Calculated properties

compound & symmetry & functional & result \\
\hline
YPdPt4 & F-43m & r2SCAN & average Bader charge of Y 1.91 e; average Bader charge of Pd -0.10 e; average Bader charge of Pt -0.45 e \\
LaNi$_4$Zn$_2$ & I4/mmm & HSE12+SOC & D(E) averaged from about 0.2 eV below to about 0.2 eV above E$_F$ 0.371 states/eV per atom \\